We ran r²SCAN on monoclinic RuSr₂Na₃O₆ (space group C2/m) and found that its unsigned quadrupole coupling constant (QCC) of Ru is 16.1 MHz and its max. NQR freq. (Ru) is 4.50 MHz. When monoclinic TiS₂O₆ (space group P2₁/c) is calculated with r2SCAN+U, the unsigned quadrupole coupling constant (QCC) of S is 36.5 MHz and the max. NQR freq. (S) is 18.2 MHz. We ran r²SCAN on tetragonal Ga₂Ti₂Hf (space group P4/mbm) and found that its unsigned quadrupole coupling constant (QCC) of Ti is 16.1 MHz, its max. NQR freq. (Ti) is 3.39 MHz, its EFG Vzz (Ga) is 6.10 ×10²¹ V/m², its asymmetry parameter of the electric field gradient at Ga is 0.45, its unsigned quadrupole coupling constant (QCC) of Ga is 25.2 MHz and its max. NQR freq. (Ga) is 13.0 MHz. We ran r²SCAN on hexagonal Al₉NiMg (space group P6₃/mmc) and found that its unsigned quadrupole coupling constant (QCC) of Ni is 2.70 MHz and its max. NQR freq. (Ni) is 1.35 MHz. When monoclinic CoZrSc₄ (space group C2/m) is calculated with r²SCAN, the unsigned quadrupole coupling constant (QCC) of Co is 30.9 MHz and the max. NQR freq. (Co) is 6.57 MHz. When tetragonal In₈Pd₄La (space group I4/mmm) is calculated with r²SCAN, the unsigned quadrupole coupling constant (QCC) of Pd is 69.2 MHz and the max. NQR freq. (Pd) is 20.7 MHz. When tetragonal RuMoHf₂ (space group P4/mmm) is calculated with r²SCAN, the unsigned quadrupole coupling constant (QCC) of Mo is 1.36 MHz, the max. NQR freq. (Mo) is 0.408 MHz, the EFG Vzz (Ru) is 3.58 ×10²¹ V/m², the asymmetry parameter of the electric field gradient at Ru is 0.00, the unsigned quadrupole coupling constant (QCC) of Ru is 39.8 MHz and the max. NQR freq. (Ru) is 11.9 MHz. When tetragonal GaCoFe₄ (space group P4/mmm) is calculated with r²SCAN, the unsigned quadrupole coupling constant (QCC) of Ga is 7.80 MHz and the max. NQR freq. (Ga) is 3.90 MHz. We ran r2SCAN+rVV10 on trigonal BiK₃As₆Se₁₂ (space group P3̄) and found that its unsigned quadrupole coupling constant (QCC) of As is 122 MHz and its max. NQR freq. (As) is 61.2 MHz. We ran r²SCAN on tetragonal CuCaSb₂ (space group P4/nmm) and found that its unsigned quadrupole coupling constant (QCC) of Cu is 1.21 MHz and its max. NQR freq. (Cu) is 0.607 MHz. When SrCaS6 (space group C2) is calculated with r²SCAN, the unsigned quadrupole coupling constant (QCC) of Ca is 2.34 MHz and the max. NQR freq. (Ca) is 0.494 MHz. We ran r²SCAN on cubic Mn₄NbHf (space group F4̄3m) and found that its unsigned quadrupole coupling constant (QCC) of Nb is 35.0 MHz, its max. NQR freq. (Nb) is 5.62 MHz, its EFG Vzz (Mn) is -1.21 ×10²¹ V/m², its asymmetry parameter of the electric field gradient at Mn is 0.07, its unsigned quadrupole coupling constant (QCC) of Mn is 9.63 MHz and its max. NQR freq. (Mn) is 2.89 MHz. We ran r²SCAN on orthorhombic CuNi₂Sr₂ (space group Immm) and found that its unsigned quadrupole coupling constant (QCC) of Ni is 14.1 MHz, its max. NQR freq. (Ni) is 7.07 MHz, its EFG Vzz (Cu) is -4.38 ×10²¹ V/m², its asymmetry parameter of the electric field gradient at Cu is 0.82, its unsigned quadrupole coupling constant (QCC) of Cu is 23.3 MHz and its max. NQR freq. (Cu) is 12.9 MHz. When tetragonal Cu₂Ni₄Sc (space group I4/mmm) is calculated with r²SCAN, the unsigned quadrupole coupling constant (QCC) of Ni is 15.3 MHz, the max. NQR freq. (Ni) is 7.74 MHz, the EFG Vzz (Cu) is -0.74 ×10²¹ V/m², the asymmetry parameter of the electric field gradient at Cu is 0.00, the unsigned quadrupole coupling constant (QCC) of Cu is 3.91 MHz and the max. NQR freq. (Cu) is 1.96 MHz. We ran r2SCAN+rVV10 on CsRbCdBr4 (space group P21/m) and found that its unsigned quadrupole coupling constant (QCC) of Rb is 10.2 MHz, its max. NQR freq. (Rb) is 5.18 MHz, its EFG Vzz (Cd) is -2.31 ×10²¹ V/m² and its asymmetry parameter of the electric field gradient at Cd is 0.45. When tetragonal Bi₂Sr₃BaO (space group I4mm) is calculated with r2SCAN+rVV10, the unsigned quadrupole coupling constant (QCC) of O is 1.40 MHz and the max. NQR freq. (O) is 0.419 MHz. When monoclinic Ni₂SmB₂ (space group C2/c) is calculated with r²SCAN, the unsigned quadrupole coupling constant (QCC) of B is 0.803 MHz and the max. NQR freq. (B) is 0.422 MHz. We ran r2SCAN+rVV10 on monoclinic Y₄AsTe₂S (space group P2/m) and found that its unsigned quadrupole coupling constant (QCC) of S is 0.824 MHz and its max. NQR freq. (S) is 0.431 MHz. We ran r²SCAN on orthorhombic ZnRuNiSc (space group Pmmm) and found that its unsigned quadrupole coupling constant (QCC) of Ni is 12.5 MHz, its max. NQR freq. (Ni) is 6.55 MHz, its EFG Vzz (Ru) is 6.37 ×10²¹ V/m², its asymmetry parameter of the electric field gradient at Ru is 1, its unsigned quadrupole coupling constant (QCC) of Ru is 70.8 MHz and its max. NQR freq. (Ru) is 18.7 MHz. When monoclinic Sc₆GeTe₃S₂ (space group C2/m) is calculated with r²SCAN, the unsigned quadrupole coupling constant (QCC) of S is 1.12 MHz and the max. NQR freq. (S) is 0.564 MHz. We ran r²SCAN on monoclinic Ru₂BaO₈ (space group C2/m) and found that its unsigned quadrupole coupling constant (QCC) of Ru is 75.4 MHz and its max. NQR freq. (Ru) is 21.5 MHz. We ran r²SCAN on hexagonal In₂PtMg₃La₃ (space group P6̄2m) and found that its unsigned quadrupole coupling constant (QCC) of Mg is 0.617 MHz, its max. NQR freq. (Mg) is 0.165 MHz, its EFG Vzz (In) is -9.71 ×10²¹ V/m², its asymmetry parameter of the electric field gradient at In is 0.00, its unsigned quadrupole coupling constant (QCC) of In is 181 MHz and its max. NQR freq. (In) is 30.2 MHz. We ran r2SCAN+rVV10 on tetragonal Bi₄RhNiLa₂ (space group P4̄m2) and found that its unsigned quadrupole coupling constant (QCC) of Ni is 7.91 MHz, its max. NQR freq. (Ni) is 3.95 MHz, its EFG Vzz (Rh) is 2.26 ×10²¹ V/m² and its asymmetry parameter of the electric field gradient at Rh is 0.00. We ran r²SCAN on monoclinic RbEuS₂O₈ (space group C2/c) and found that its unsigned quadrupole coupling constant (QCC) of S is 1.04 MHz and its max. NQR freq. (S) is 0.523 MHz. We ran r²SCAN on tetragonal Al₂Rh₃Mn (space group P4/mmm) and found that its unsigned quadrupole coupling constant (QCC) of Al is 0.615 MHz and its max. NQR freq. (Al) is 0.184 MHz. We ran r2SCAN+rVV10 on rhombohedral LiNaRbAs (space group R3m) and found that its unsigned quadrupole coupling constant (QCC) of Na is 5.77 MHz, its max. NQR freq. (Na) is 2.88 MHz, its EFG Vzz (Li) is 0.27 ×10²¹ V/m², its asymmetry parameter of the electric field gradient at Li is 0.00, its unsigned quadrupole coupling constant (QCC) of Li is 0.262 MHz and its max. NQR freq. (Li) is 0.131 MHz. We ran r2SCAN+U on YMnCrO6 (space group P-31c) and found that its unsigned quadrupole coupling constant (QCC) of O is 2.54 MHz and its max. NQR freq. (O) is 0.734 MHz. When orthorhombic LiRb₂GeBr₅ (space group Cmc2₁) is calculated with r2SCAN+rVV10, the unsigned quadrupole coupling constant (QCC) of Ge is 26.0 MHz and the max. NQR freq. (Ge) is 4.32 MHz. When Zr6RuSb2 (space group P-62m) is calculated with r²SCAN, the unsigned quadrupole coupling constant (QCC) of Sb is 4.62 MHz and the max. NQR freq. (Sb) is 1.39 MHz. When tetragonal AlMoNbTi (space group P4mm) is calculated with r²SCAN, the unsigned quadrupole coupling constant (QCC) of Nb is 7.52 MHz, the max. NQR freq. (Nb) is 1.25 MHz, the EFG Vzz (Mo) is 3.70 ×10²¹ V/m², the asymmetry parameter of the electric field gradient at Mo is 0.00, the unsigned quadrupole coupling constant (QCC) of Mo is 1.97 MHz and the max. NQR freq. (Mo) is 0.590 MHz. When orthorhombic ZnRu₂V (space group Cmcm) is calculated with r²SCAN, the unsigned quadrupole coupling constant (QCC) of Ru is 36.3 MHz, the max. NQR freq. (Ru) is 10.2 MHz, the EFG Vzz (Zn) is -0.89 ×10²¹ V/m², the asymmetry parameter of the electric field gradient at Zn is 0.31, the unsigned quadrupole coupling constant (QCC) of Zn is 2.61 MHz and the max. NQR freq. (Zn) is 0.769 MHz. We ran r²SCAN on hexagonal Bi₂SrO₆ (space group P6₃/mcm) and found that its unsigned quadrupole coupling constant (QCC) of Bi is 113 MHz, its max. NQR freq. (Bi) is 18.9 MHz, its EFG Vzz (O) is -10.5 ×10²¹ V/m², its asymmetry parameter of the electric field gradient at O is 0.71, its unsigned quadrupole coupling constant (QCC) of O is 6.53 MHz and its max. NQR freq. (O) is 1.81 MHz.